First-principles data

Ga8Mg2Rh in No. 123 by DFT (r2SCAN) -> enthalpy of formation -0.18 eV atom⁻¹
CsTl2MgCl5 in Immm by r²SCAN+rVV10 -> enthalpy of formation -1.81 eV atom⁻¹
BiMgRb in No. 129 by r²SCAN+rVV10 -> enthalpy of formation -0.62 eV atom⁻¹
Ru2Ti3Tl3 in No. 189 by optPBE-vdW -> enthalpy of formation -0.06 eV atom⁻¹
InGa4Al2As7 in R3m by PET-OMat-S (machine-learned potential) -> enthalpy of formation -0.35 eV atom⁻¹
AlB2-type B2Mg in No. 191 by revTPSS -> enthalpy of formation -0.15 eV atom⁻¹; vs experiment: formation enthalpy = -13.3 kcal/mol, or -0.192 eV/atom (298 K)
Cl6In2K3Tl in No. 12 by r²SCAN+rVV10 -> enthalpy of formation -1.64 eV atom⁻¹
C2InLa6Sb in No. 225 by DFT (r2SCAN) -> enthalpy of formation -0.64 eV atom⁻¹